According to PBEsol, Mg2Cd3HgTe6 (P3m1) has a softest optical mode frequency at q = 0 (negative if unstable) of 15.96 cm-1, a Tr(κL)/3 at 300 K of 2.333 W/(m K) and a mean κ_lat of the monoisotopic crystal at T = 300 K of 2.365 W/(m K).
According to BEEF-vdW, Ni2AuAg (Fm-3m) has a softest optical mode frequency at q = 0 (negative if unstable) of 122.8 cm-1.
According to r2SCAN, MgY3N (Pm-3m) (-1.5% isotropic strain within the (001) plane) has a softest optical mode frequency at q = 0 (negative if unstable) of 117.4 cm-1.
According to PBEsol, K2PtS2 (Immm) (+1% biaxial strain in the (010) plane) has a softest optical mode frequency at q = 0 (negative if unstable) of 85.92 cm-1, an average electronic part of the relative permittivity of 5.594 and a direction-averaged n(0) of 2.365.
According to HSE06+D3(BJ), cinnabar-type HgSe (P3_221) has a softest optical mode frequency at q = 0 (negative if unstable) of 28.55 cm-1.
At the PBEsol level, GaAlP2 (P3m1) (+3.6% shear strain between [1-100] and [0001]) shows a softest optical mode frequency at q = 0 (negative if unstable) of 85.97 cm-1, a Tr(κL)/3 at 300 K of 47.97 W/(m K), a phonon thermal conductivity κph in the plane normal to c at 300 K of 51.69 W/(m K), a c-axis phonon thermal conductivity κph at T = 300 K of 40.52 W/(m K) and a mean κ_lat of the monoisotopic crystal at T = 300 K of 49.03 W/(m K).
At the r2SCAN level, CuMoO4-III (-4.5% isotropic strain within the (010) plane) (remark: not the ground state) shows a softest optical mode frequency at q = 0 (negative if unstable) of 121.4 cm-1.
At the Hartree-Fock level, chalcopyrite MgGeAs2 shows a softest optical mode frequency at q = 0 (negative if unstable) of 105.2 cm-1.
According to PBEsol, CaZnAl (P-62m) has a softest optical mode frequency at q = 0 (negative if unstable) of 96.07 cm-1, a phonon-limited in-plane resistivity ρab at 300 K of 21.58 μΩ cm, a c-axis ρe-ph at 300 K of 17.09 μΩ cm, an e-ph coupling constant of 0.308 and a conduction-electron mean free path at 300 K of 8.316 nm.
At the r2SCAN level, Zn2Ga2O5 (R3m) shows a softest optical mode frequency at q = 0 (negative if unstable) of 64.28 cm-1.
According to r2SCAN, delafossite YCuO2 (R-3m) (-1% uniaxial strain along [11-20]) has a softest optical mode frequency at q = 0 (negative if unstable) of 126.7 cm-1, an average electronic part of the relative permittivity of 4.641 and a direction-averaged n(0) of 2.154.
According to PBEsol, PtTe2 (Fd-3m) has a softest optical mode frequency at q = 0 (negative if unstable) of 49.14 cm-1.
According to PBEsol, LiCuGa2Se4 (I-42m) (keeping the LiCuAl2Se4 lattice) has a softest optical mode frequency at q = 0 (negative if unstable) of 65.54 cm-1.
At the PBEsol level, CsPbIrH6 (P3m1) shows a softest optical mode frequency at q = 0 (negative if unstable) of 50.00 cm-1, an average electronic part of the relative permittivity of 5.319, a direction-averaged n(0) of 2.306 and an optical birefringence (extraordinary minus ordinary) of -0.500.
At the PBEsol level, TaVCN (Imm2) shows a softest optical mode frequency at q = 0 (negative if unstable) of 185.8 cm-1, an e-ph coupling constant of 0.635 and a conduction-electron mean free path at 300 K of 2.645 nm.
At the r2SCAN level, MnCoNiIn (F-43m) shows a softest optical mode frequency at q = 0 (negative if unstable) of 196.3 cm-1.